formula	space group	method	remark	result
RbK₂LaBr₆	R3, #146	MS0	-	conventional cell volume (hexagonal axes) 1263 Å³; number of formula units Z 3; volume per atom 42.11 Å³
rhombohedral Ni₃C	-	rMS-RPBEl	-	conventional cell volume (hexagonal axes) 231.8 Å³; number of atoms in the cell 24
HfSnO₄	Cm, #8	SevenNet-0+D3(BJ) (machine-learned potential)	-	conventional cell volume (Z = 4) 347.8 Å³
Sc2ZrGe3	Pnma	r²SCAN	-	conventional cell volume (Z = 4) 454.1 Å³
NiAl₂In	P2/m, #10	vdW-DF-cx	-	conventional cell volume 132.8 Å³; number of atoms in the cell 8
Sc5CSe2	Pbam	r²SCAN	-	conventional cell volume 297.3 Å³; number of atoms in the cell 16; volume per atom 18.58 Å³
MgTeMoO₆	P2₁2₁2, #18	r2SCAN+rVV10	-	conventional cell volume (Z = 2) 232.5 Å³
RhPd	R3̄m, #166	optB86b-vdW	-	conventional cell volume (hexagonal axes) 172.1 Å³; number of atoms in the cell 12
InGa₃Al₂P₆	P3m1, #156	PET-OMat-S (machine-learned potential)	-	conventional cell volume (Z = 1) 261.1 Å³; volume per atom 21.76 Å³
Ga₄PAs₂Sb	I4̄2m, #121	GGA-PBEsol	-	conventional cell volume 372.7 Å³; number of formula units Z 2; volume per atom 23.30 Å³
Nb₄Rh₄Sn₃Sb	P4̄3m, #215	SOGGA	-	conventional cell volume 228.2 Å³; number of atoms in the cell 12
InAlO₃	Pmn2₁, #31	r²SCAN	-	conventional cell volume (10 atoms) 161.4 Å³
Y₅SiSe₄	I4/m, #87	r²SCAN	-	conventional cell volume (20 atoms) 485.0 Å³
Gd₂ReO₅	I4/m, #87	r²SCAN	-	conventional cell volume 434.2 Å³; number of formula units Z 4
Bi₂CuS₃Cl	Cm, #8	vdW-DF3-opt2	-	conventional cell volume (14 atoms) 352.8 Å³
LaCr7V6O18	R3	HSE	-	conventional cell volume (hexagonal axes) 984.0 Å³; number of formula units Z 3
Pd3Sb2S2	I213	r²SCAN	-	conventional cell volume (Z = 4) 560.8 Å³; volume per atom 20.03 Å³
HfOBr₂	Immm, #71	vdW-DF-cx	-	conventional cell volume 197.3 Å³; number of formula units Z 2
Bi₂Os₂O₇ pyrochlore	-	r²SCAN	-	conventional cell volume (Z = 8) 1120 Å³
Ge₇C	P4̄3m, #215	CHGNet 0.3.0 (machine-learned potential)	-	conventional cell volume 161.7 Å³; number of atoms in the cell 8; volume per atom 20.22 Å³
TaRhCoMn	I4̄m2, #119	GGA-PBEsol	-	conventional cell volume (8 atoms) 104.2 Å³
beta′-AgZn	-	AM05	-	conventional cell volume (2 atoms) 30.03 Å³; volume per atom 15.01 Å³
WC-type MoN	P-6m2	r²SCAN	-	conventional cell volume (2 atoms) 20.14 Å³
IBrCl₂	P1̄, #2	MACE-MPA-0+D3(BJ) (machine-learned potential)	doubtful: it relaxed to a cell whose proportions differ from the given one's by over 8%	conventional cell volume (Z = 2) 272.4 Å³
Rb₂V₂Br₅Cl	Amm2, #38	HSE03	not the ground state	conventional cell volume 628.1 Å³; number of formula units Z 2
tetragonal Ru₂Si₃	-	GGA-PBEsol	-	conventional cell volume (20 atoms) 272.5 Å³
AuGaSSe	P3m1	DFT-LDA	-	conventional cell volume (Z = 1) 90.45 Å³
Mg₂NbNi₃As₃	Imm2, #44	r²SCAN	-	conventional cell volume 280.8 Å³; number of atoms in the cell 18
InSnTe₃	P3̄1m, #162	r2SCAN+D3(BJ)	-	conventional cell volume 345.2 Å³; number of formula units Z 2; volume per atom 34.52 Å³
Sr2MgAlN3	P212121	r²SCAN	-	conventional cell volume 413.0 Å³; number of formula units Z 4
SrTiO₂	P4mm, #99	r2SCAN+U	-	conventional cell volume (Z = 4) 238.4 Å³; volume per atom 14.90 Å³
CaZnAgGa	F4̄3m, #216	r²SCAN	-	conventional cell volume 308.4 Å³; number of formula units Z 4